Computed values

1. Zr3Ir2PdZn3 in P-62m: r2SCAN formation energy relative to the convex hull 11 meV atom⁻¹, crystal binding energy relative to isolated atoms 5.16 eV per atom, D(E_F) 0.63 per eV per atom, γ_bare 13.41 mJ/(mol K²), ρ 10.39 g/cm^3, ΔH_f (incl. SOC) -0.728 eV per atom
2. trigonal Rh₃MgIn₂ in No. 164: PBEsol+DMFT electronic specific heat coefficient 3.900 mJ/(mol K²)
3. tetragonal VRuCoIn in No. 99: PBEsol+DMFT electronic specific heat coefficient 21.984 mJ/(mol K²)
4. orthorhombic SrCa₁₄Y in No. 38: r2SCAN formation energy relative to the convex hull 30 meV atom⁻¹, crystal binding energy relative to isolated atoms 2.16 eV per atom, D(E_F) 0.76 per eV per atom, γ_bare 28.8 mJ/(mol K²), ρ 1.77 g/cm^3
5. Zr2GeAs3 in P-4m2: r2SCAN formation energy relative to the convex hull 29 meV atom⁻¹, crystal binding energy relative to isolated atoms 4.87 eV per atom, D(E_F) 0.30 per eV per atom, γ_bare 4.26 mJ/(mol K²), ρ 6.97 g/cm^3
6. orthorhombic Y₄AuS₃ in No. 65: r2SCAN formation energy relative to the convex hull 35 meV atom⁻¹, crystal binding energy relative to isolated atoms 5.50 eV per atom, D(E_F) 0.58 per eV per atom, γ_bare 10.88 mJ/(mol K²), ρ 6.00 g/cm^3, ΔH_f (incl. SOC) -1.920 eV per atom
7. monoclinic ordered CdSiAs₁.₅P₀.₅ in No. 5: r2SCAN 50 K vibrational entropy 17.2 J/(mol K), 100 K vibrational entropy 45.2 J/(mol K), 200 K vibrational entropy 92.0 J/(mol K), 298 K vibrational entropy 125.6 J/(mol K), 600 K vibrational entropy 191.6 J/(mol K), 1000 K vibrational entropy 241.6 J/(mol K)
8. FeSi in P21/c, double counting: fixed, bands: pbesol, kelvin: 600: PBEsol+DMFT at 600 K with a fixed double counting, paramagnetic DMFT-calculated electronic gap of the paramagnet 0.0 eV, ratio of the DMFT effective mass to the band mass 1.60, DMFT Sommerfeld coefficient per mole of formula units 10.2 mJ/(mol K²), largest PM-state long-lived site magnetic moment along one axis calculated with DMFT 0.40 μ_B, maximum DMFT instantaneous local moment √⟨m_z²⟩ 1.68 μ_B [experiment: FeSi (cubic): band gap 0.06 eV (approximate, at or below 100 K; gap disappears on warming); FeSi (cubic, P213): Sommerfeld coefficient 5.1 mJ/(mol K²) (linear term below 0.1 K, from defect-induced carriers)]
9. monoclinic Ag₇Ni₃ in No. 12: PBEsol+DMFT electronic specific heat coefficient 43.54 mJ/(mol K²)
10. FeNiPt2 in P4/mmm: r2SCAN formation energy relative to the convex hull 71 meV atom⁻¹, crystal binding energy relative to isolated atoms 5.40 eV per atom, D(E_F) 0.98 per eV per atom, γ_bare 9.20 mJ/(mol K²), ρ 15.51 g/cm^3, ΔH_f (incl. SOC) -0.223 eV per atom [experiment: density 15.39 g/cm³ (ferronickelplatinum)]
11. orthorhombic Sr₂Cu₃O₅ in No. 65: PBEsol+DMFT electronic specific heat coefficient 10.41 mJ/(mol K²)
12. orthorhombic ScMn₂BC in No. 63: r2SCAN formation energy relative to the convex hull 43 meV atom⁻¹, crystal binding energy relative to isolated atoms 5.27 eV per atom, D(E_F) 0.41 per eV per atom, γ_bare 4.85 mJ/(mol K²), ρ 5.42 g/cm^3
13. BiMgAuTe3 in P21/m: r2SCAN+rVV10 formation energy relative to the convex hull 99 meV atom⁻¹, crystal binding energy relative to isolated atoms 2.98 eV per atom, D(E_F) 0.26 per eV per atom, γ_bare 3.66 mJ/(mol K²), ρ 7.66 g/cm^3, ΔH_f (incl. SOC) -0.343 eV per atom
14. YZn11Ge in C2/m: r2SCAN formation energy relative to the convex hull 75 meV atom⁻¹, crystal binding energy relative to isolated atoms 2.00 eV per atom, D(E_F) 0.24 per eV per atom, γ_bare 7.4 mJ/(mol K²), ρ 7.23 g/cm^3
15. Y2ZrZn6 in P6/mmm: r2SCAN formation energy relative to the convex hull 35 meV atom⁻¹, crystal binding energy relative to isolated atoms 2.92 eV per atom, D(E_F) 0.52 per eV per atom, γ_bare 10.89 mJ/(mol K²), ρ 6.48 g/cm^3
16. amorphous B–C–N (55 at.% B, 33 at.% C and 12 at.% N, density 3.109 g/cm³): r2SCAN+rVV10 (remark: a learned potential made the glass; the glass is under strong stress) vibrational entropy at room temperature 0.631 k_B per atom, ZPE 148 meV atom⁻¹
17. tetragonal Ba₂CuZn₃Ge₄ in No. 115: r2SCAN formation energy relative to the convex hull 45 meV atom⁻¹, crystal binding energy relative to isolated atoms 3.18 eV per atom, D(E_F) 0.30 per eV per atom, γ_bare 7.0 mJ/(mol K²), ρ 6.47 g/cm^3
18. CsSmSiS4 in P212121: r2SCAN+rVV10 heat capacity C_v at 50 K 52.5 J/(mol K), heat capacity C_v at 100 K 96.6 J/(mol K), heat capacity C_v at 200 K 137.9 J/(mol K), heat capacity C_v at 298 K 154.7 J/(mol K), heat capacity C_v at 600 K 168.7 J/(mol K), heat capacity C_v at 1000 K 172.2 J/(mol K)
19. La2(CN2)NCl in Cmmm: r2SCAN heat capacity C_v at 50 K 33.6 J/(mol K), heat capacity C_v at 100 K 75.6 J/(mol K), heat capacity C_v at 200 K 116.2 J/(mol K), heat capacity C_v at 298 K 135.1 J/(mol K), heat capacity C_v at 600 K 156.1 J/(mol K), heat capacity C_v at 1000 K 165.9 J/(mol K)
20. orthorhombic La₂OsRhSi₄ in No. 38: PBEsol+DMFT electronic specific heat coefficient 8.408 mJ/(mol K²)
21. triclinic Sr₈AuZn₂ in No. 2: r2SCAN formation energy relative to the convex hull 54 meV atom⁻¹, crystal binding energy relative to isolated atoms 2.07 eV per atom, D(E_F) 0.86 per eV per atom, γ_bare 22.3 mJ/(mol K²), ρ 3.45 g/cm^3, ΔH_f (incl. SOC) -0.184 eV per atom
22. monoclinic Co₈AgPd in No. 12: PBEsol+DMFT electronic specific heat coefficient 200.0 mJ/(mol K²)
23. cubic ScMn₃C in No. 221: r2SCAN formation energy relative to the convex hull 160 meV atom⁻¹, crystal binding energy relative to isolated atoms 4.36 eV per atom, D(E_F) 0.48 per eV per atom, γ_bare 5.70 mJ/(mol K²), ρ 5.59 g/cm^3
24. cubic Pt₃Ga₇ in No. 229: r2SCAN 50 K vibrational entropy 49 J/(mol K), 100 K vibrational entropy 146 J/(mol K), 200 K vibrational entropy 291 J/(mol K), 298 K vibrational entropy 385 J/(mol K), 600 K vibrational entropy 555 J/(mol K), 1000 K vibrational entropy 682 J/(mol K)